Computed values

- Li2InGaSe2Te2 [Aem2]: DFT (PBEsol) energy relative to the C2 ordering 36.61 meV per atom
- SrAg2GeS2Se2 [P21212]: DFT (LDA) (remark: doubtful: it includes the strain energy of another functional's geometry) energy relative to the C2 ordering 3.622 meV per atom